DFT results

DFT (r2SCAN) predicts that hexagonal BaSrPt$_{4}$Sn$_{2}$ (P$\bar{6}$m2) has a spectral width of the indefinite-permittivity range of 0.82 eV and an average interband dielectric loss factor ε″ over the 800–2500 nm band of 11.
DFT (r2SCAN) gives orthorhombic SnAs$_{3}$ (Pmm2) a spectral width of the indefinite-permittivity range of 0.60 eV and an average interband dielectric loss factor ε″ over the 800–2500 nm band of 19.